Calculated properties

DFT-r2SCAN gives PdPtCu6 (space group P4/mmm, No. 123) a D(E_F) of 0.38 per eV per atom. DFT-r2SCAN predicts that MgAg3ZnGa (space group P21/m) has a D(E_F) of 0.25 per eV per atom. DFT-r2SCAN predicts that Pd5SnBi (space group P4/mmm, No. 123) has a D(E_F) of 0.40 per eV per atom. DFT-r2SCAN predicts that Ce3Ga4Cl (space group I4/mcm, No. 140) has a D(E_F) of 0.44 per eV per atom. DFT-r2SCAN predicts that Y2W2Si2C (space group C2/m, No. 12) has a D(E_F) of 0.25 per eV per atom. DFT-r2SCAN gives TiMo (space group Imma, No. 74) a D(E_F) of 1.11 per eV per atom. DFT-r2SCAN predicts that Cu7GaSi2 (space group I4/mmm, No. 139) has a D(E_F) of 0.27 per eV per atom. DFT-r2SCAN gives Y2Ir3CuGa4 (space group P-4m2, No. 115) a D(E_F) of 0.53 per eV per atom. DFT-r2SCAN gives UPSe (space group P4/nmm, No. 129) a D(E_F) of 0.63 per eV per atom. DFT-r2SCAN gives RhIrIn2 (space group Pmmm) a D(E_F) of 0.29 per eV per atom. DFT-r2SCAN predicts that Ti3Ni2Zn3 (space group P-62m) has a D(E_F) of 0.72 per eV per atom. r²SCAN+rVV10 predicts that Ca2FeRuB2 (space group P-4m2, No. 115) has a D(E_F) of 0.33 per eV per atom.